Calculated properties

Zn2BaH6 (No. 12)
functional: r²SCAN
atomic volume: 12 Å^3/atom

ordered In0.75Ga0.25 (No. 44)
functional: r²SCAN
width of the hyperbolic frequency range: 0.00 eV
interband ε_2 averaged over 800–2500 nm: 90

HfSrSi3O9 (No. 188), holes in the valence band
functional: HSE06+SOC
thermopower at 900 K for a doping level of 1e+18 cm⁻³: 794 μV K⁻¹
thermopower at 900 K for a doping level of 1e+19 cm⁻³: 596 μV K⁻¹
thermopower at 900 K for a doping level of 1e+20 cm⁻³: 397 μV K⁻¹
thermopower at 900 K for a doping level of 1e+21 cm⁻³: 198 μV K⁻¹

Cs2MgSiTe4 (I-42m)
functional: GGA-PBEsol
E_f: -0.7 eV atom⁻¹

CuCaPH (No. 186)
functional: MACE-MPA-0 (machine-learned potential)
bulk modulus K: 68 GPa

Bi5Rh2 (No. 15)
functional: r2SCAN+rVV10
shortest Rh–Bi bond length: 2.74 Å

mercury(II) metavanadate (No. 12)
functional: r2SCAN+U
computed direct gap E_g^dir: 2.67 eV

VTlTe3 (No. 20)
functional: MACE-MPA-0 (machine-learned potential)
E_f: -0.3 eV atom⁻¹

boron sulfide (No. 14), (102) slab, top layer B2S3, then B2S3
functional: r2SCAN+rVV10
cleavage energy E_cl: 16.1 meV/Å^2
tensile surface stress τ averaged over in-plane directions: -0.1 N/m

Zr4Mg3LiN8 (No. 115)
functional: r²SCAN
magnetization M: 0.1 Bohr magnetons per atom

Zn8Fe4Hf (No. 139)
functional: r²SCAN
size of the spin moment per iron atom with spin-orbit interaction included: 2.65 Bohr magnetons

HfGeSi (Cmcm)
functional: r²SCAN
number of electrons in occupied 3p states per Si atom: 2.7
occupied Si 3p band center relative to the Fermi level: -4.17 eV

SiC(110) (F-43m)/orthorhombic GeS(100) interface
functional: r2SCAN+rVV10
work of separation per unit area: 1.86 J m-2
shortest interatomic distance across the interface: 2.04 Å
interface dipole potential step ΔV: 0.0391 eV

γ-germanium nitride
functional: B3LYP
computed direct gap E_g^dir: 3.70 eV

LuAg3Br6 (No. 146)
functional: r²SCAN
lowest zone-centre optic mode frequency (negative when imaginary): 32.71 1/cm
average high-frequency dielectric constant: 4.209
directionally averaged long-wavelength refractive index: 2.052
optical birefringence (extraordinary minus ordinary): -0.004

columbite calcium metaniobate, (010) slab, top layer 2 O, then 2 O and 2 O
functional: r²SCAN
shift of the outer O atoms toward the vacuum, relative to the slab midplane: 0.10 Å